formula; symmetry; system; functional; remark; surface energy [J/m²]
cubic PbZrO3(211); -; -; DFT-r2SCAN; perhaps lowered by a distortion; 0.91
BeGeP2; I-42d; (001) surface; r2SCAN+rVV10; -; 1.42
CdSb2(110); I4_122; terminated by a half-occupied layer of Cd over 2 Sb; r2SCAN+rVV10; -; 0.52
CaNiSi3(100); I4mm; 6.1 Å slab; PET-OMat-S (machine-learned potential); -; 0.95
BaPb2Bi2(105); I4/mmm; -; r2SCAN+rVV10; -; 0.41
InAl4N5; I-4; (100) surface, 10.6 Å film; DFT-r2SCAN; -; 3.61
ordered Al2CSe0.5S0.5(112); I-4; -; DFT-r2SCAN; may be polar; 2.01
Sc4TiN4(100); I4/m; 3.5 Å slab; PET-OMat-S (machine-learned potential); -; 1.56
SmZnSn(10-14); P6_3/mmc; terminated by Zn over Sn, Sn, Zn and 4 Sm; DFT-r2SCAN; -; 1.04
Pt3S2; R32; (0001) surface; DFT-r2SCAN; perhaps lowered by a distortion; 0.18
CsScSe2; R3m; (01-18) surface; DFT-r2SCAN; -; 0.33
BaTeS3(101); Pnma; -; r2SCAN+rVV10; -; 0.39
Y2Cu2O5(100); C2/m; 17.2 Å slab; DFT (LDA); doubtful: it includes the strain energy of another functional's geometry; 0.95
C54 TiGe2; Fddd; (131) surface, ending in TiGe2 over TiGe2; DFT-r2SCAN; -; 1.32
ScHf2Ga3(001); Amm2; -; DFT-r2SCAN; -; 1.29
L12 UIn3(110); -; terminated by a half-occupied layer of In over UIn; DFT-r2SCAN; -; 1.15
ThMg16Al12(211); I-43m; -; DFT-r2SCAN; -; 0.85
TlTe; Fm-3m; (311) surface; r2SCAN+rVV10; -; 0.43
Ag3CdIn4(02-21); R-3m; -; r2SCAN+rVV10; -; 0.71
CrRu3; P63/mmc; (20-21) surface; DFT-r2SCAN; -; 2.79
Cu8Si(411); I4/mmm; -; DFT-r2SCAN; -; 1.62
Cs2LaF5(101); Pnma; -; DFT-r2SCAN; -; 0.25
Nb7B6C3(101); Cmmm; -; DFT-r2SCAN; -; 2.27
Cd3SiAs6; Pnn2; (031) surface; r2SCAN+rVV10; may be polar; 0.63
marcasite-type RuAs2; Pnnm; (010) surface, ending in As over Ru; DFT-r2SCAN; -; 1.44
AgInSeS; I212121; (102) surface; r2SCAN+rVV10; -; 0.54
PdTi15Sn4O40(001); P-1; -; DFT-r2SCAN; -; 1.28
ReN2H(010); Pmn2_1; -; r2SCAN+rVV10; -; 0.55
Ca2Sn3O8(100); C2/m; terminated by Ca over 4 O; DFT-r2SCAN; -; 0.85
Co3C(100); Pnma; terminated by Co over C; DFT-r2SCAN; -; 2.63
BaSc3O5(131); Cmcm; -; DFT-r2SCAN; -; 0.79
Ba2InSbSe5; Cmc21; (110) surface; DFT-r2SCAN; perhaps lowered by a distortion; 0.44